Compound, Space group, Functional, Bandgap temperature coefficient dE_g/dT at 300 K [meV/K], Band gap ZPR [meV], Total bandgap shift (zero-point + thermal) at 300 K [meV], Thermal shift of the energy gap on going from 0 to 300 K [meV], ⟨ε_∞⟩
CuMg2InS4, I-42m, DFT-r2SCAN, -0.58, -148, -258, -110, 5.40